4H-tin disulfide, europium substituting for tin; r2SCAN+rVV10 with HSE06 band edges; transition level above valence band (+1/0) 0.35 eV; transition level below conduction band (+1/0) 1.80 eV; transition level above valence band (0/-1) 0.88 eV; transition level below conduction band (0/-1) 1.27 eV
příbramite (CuSbSe2) (Pnma), interstitial Se; r2SCAN+rVV10 with HSE06 band edges; zero phonon line (electron capture at charge +1) 0.82 eV; relaxation energy (electron capture at charge +1) 0.12 eV; mean phonon energy (electron capture at charge +1) 20 meV; lower bound on the Huang Rhys factor (electron capture at charge +1) 6.3; classical barrier to nonradiative capture (electron capture at charge +1) 0.99 eV; emission peak if radiative (electron capture at charge +1) 0.70 eV
MgCd<sub>8</sub>Zn<sub>23</sub>Te<sub>32</sub> (P-42m); r2SCAN+rVV10; bulk modulus 49 GPa
matlockite-type bismuth oxide iodide, on the r2SCAN+rVV10 structure; DD-RSH-CAM with spin-orbit coupling; calculated least direct gap 2.28 eV [experimental value: smallest direct gap = 1.94 eV (298 K, optical absorption)]
CdS<sub>1−x</sub>Te<sub>x</sub> (x = 0.375)/Zn<sub>x</sub>Mg<sub>1−x</sub>Te (x = 0.5625) interface on a (001) CdS<sub>0.625</sub>Te<sub>0.375</sub> substrate; HSE06 + spin-orbit coupling; electron barrier from the first layer into the second 1.277 eV; hole barrier from the first layer into the second -0.228 eV; calculated first layer's gap 1.298 eV; calculated second layer's gap 2.347 eV
LiB<sub>6</sub>C (Amm2), electron carriers; HSE06 + spin-orbit coupling; Seebeck coefficient at 900 K (doping 1e+18 per cm³) -493 μV/K; Seebeck coefficient at 900 K (doping 1e+19 per cm³) -298 μV/K; Seebeck coefficient at 900 K (doping 1e+20 per cm³) -125 μV/K
lead hafnate (Amm2); r2SCAN+rVV10; density 10.15 g/cm³; energy above competing phases 19 meV/atom; cohesive energy 6.48 eV/atom
In3AlP2 (Ibam), on the lattice of Na3AlP2; DFT (r2SCAN); lowest optical phonon at the zone centre (negative if imaginary) -81.84 cm⁻¹
Y<sub>2</sub>PtAg (Amm2); DFT (r2SCAN); volume 23.2 Å³/atom
CaZn2Al2 (I4/mmm), (112) surface; RPBE; adsorption energy of N by RPBE -0.62 eV
PdCu2Zn6 (P-62m); DFT (r2SCAN); shear modulus 30.6 GPa; Young's modulus 84.9 GPa; Poisson ratio 0.38; density 8.57 g/cm³; hydrostatic bulk modulus 122 GPa; universal anisotropy index 2.4
MnAg<sub>3</sub>Pt<sub>5</sub> (Imm2); DFT (PBEsol); density 16.36 g/cm³; mean distance to the nearest neighbour 2.734 Å; lattice constant a 3.969 Å; lattice constant b 8.280 Å; lattice constant c 8.363 Å; mean distance from Pt to its 12 nearest neighbours 2.786 Å
AlInAs<sub>2</sub>(100) [P-4m2] [zincblende (110)]/BN(110) [F-43m] interface; r2SCAN+rVV10 with HSE06 band edges; valence offset (film less substrate) 2.73 eV; conduction offset (film less substrate) -1.66 eV
ScHf4Rh5 (P4/mmm); DFT (r2SCAN); formation energy -0.92 eV/atom
YZnB5O10 (P21/c); r2SCAN shifted to the HSE06 gap; onset of direct absorption at 1 per μm 7.75 eV; calculated onset above band gap 0.48 eV; onset of direct absorption at 10 per μm 8.20 eV; direct absorption at 589 nm 0.00 per μm; efficiency of an ideal solar cell 0.5 μm thick by direct absorption 0.0 %
Cu2HgGeTeSe3 (Cm); r2SCAN + spin-orbit coupling (remark: The undoped crystal's own electrons and holes change the coefficient by 10 μV/K or more up to 10¹⁹ per cm³ at 300 K, up to 10²⁰ at 600 K and up to 10²⁰ at 900 K, and the second set's often at heavier doping and lower temperature too. Those values, of which some even have their sign reversed, hang on the overlap, and on giving electrons and holes the same relaxation time. r2SCAN can close a real gap. HSE06 gives these bands a gap of 0.38 eV); undoped Seebeck coefficient with scattering by density of states (300 K) -94 μV/K; undoped Seebeck coefficient with scattering by density of states (600 K) -87 μV/K; undoped Seebeck coefficient with scattering by density of states (900 K) -77 μV/K
CaPdZn<sub>2</sub> (Cmcm); DFT (r2SCAN); resistivity times mean free path along worst axis 20.4 ×10⁻¹⁶ Ω m²
Mg<sub>3</sub>RuRh<sub>2</sub>Ga<sub>3</sub> (P-62m); DFT (r2SCAN); electrons per atom (filled shells, Ru 4d) 7.7; band centre from the Fermi level (filled shells, Ru 4d) -2.02 eV; electrons per atom (filled shells, Rh 4d) 8.7; band centre from the Fermi level (filled shells, Rh 4d) -2.29 eV; electrons per atom (filled shells, Ga 4s) 1.3; band centre from the Fermi level (filled shells, Ga 4s) -6.75 eV
RbKNaH<sub>3</sub> (P2<sub>1</sub>/m); r2SCAN shifted to the HSE06 gap; refractive index at long wavelengths 1.62; electronic permittivity 2.61; refractive index at 589 nm 1.66; birefringence at long wavelengths 0.007; birefringence at 589 nm 0.008; Abbe number 18
PaTe<sub>3</sub> (P2<sub>1</sub>/m); vdW-DF-cx; volume 30.9 Å³/atom
CaGeSiO5 (C2/c), P on Si's site, in the growth that favours it most; r2SCAN with HSE06 band edges (remark: further charges may be stable); formation energy with Fermi level in mid gap 0.14 eV
sodium hexafluorophosphate (Fm-3m), electron carriers; HSE06 + spin-orbit coupling; highest power factor over relaxation time (300 K) 3.3 ×10¹⁰ W/(m K² s); highest power factor over relaxation time (600 K) 9.4 ×10¹⁰ W/(m K² s); highest power factor over relaxation time (900 K) 17 ×10¹⁰ W/(m K² s)
FeClO<sub>2</sub> (P2/c); r2SCAN+U; volume 12.5 Å³/atom
ScInAl2N4 (C2/m); SCAN+rVV10 (remark: doubtful); hole mass (harmonic mean over directions) 0.567 m_e
praseodymium oxysulfide (P-3m1); DFT (r2SCAN); isochoric specific heat at 298 K 0.312 J/(g K)
Cu<sub>2</sub>WTe<sub>4</sub> (I-42m); r2SCAN+rVV10 shifted to the HSE06 gap; calculated onset above band gap 0.23 eV; onset of direct absorption at 10 per μm 1.85 eV; direct absorption at 589 nm 30 per μm; efficiency of an ideal solar cell 0.5 μm thick by direct absorption 25.4 %
Hf<sub>2</sub>VAl (P4/mmm); DFT (r2SCAN); resistivity times mean free path along worst axis 25.2 ×10⁻¹⁶ Ω m²; spin polarisation of current -43 %
Ba2ZnP2 (Cmc21); r2SCAN+rVV10; elastic constant (C44) 21.3 GPa; elastic constant (C55) 27.5 GPa; elastic constant (C66) 34.3 GPa
BiCd<sub>2</sub>Cl<sub>7</sub> (P2<sub>1</sub>), (1 0 2) surface; r2SCAN+rVV10; surface energy 0.16 J/m2
RbI<sub>2</sub>Br (Cm); r2SCAN+rVV10 shifted to the HSE06 gap; calculated onset above band gap 0.47 eV; onset of direct absorption at 10 per μm 2.99 eV; direct absorption at 589 nm 0.00 per μm; efficiency of an ideal solar cell 0.5 μm thick by direct absorption 4.9 %
Fe9Ga2O12 (P-1); r2SCAN+U (remark: without LO-TO splitting); highest zone-center phonon 561 cm-1
Ag<sub>2</sub>CuAsO<sub>4</sub> (P1), (1 1 2) surface, outermost layer half a plane of O, subsurface Ag<sub>2</sub>As, from the bulk band edges; hybrid DFT (HSE06); surface electron affinity 4.88 eV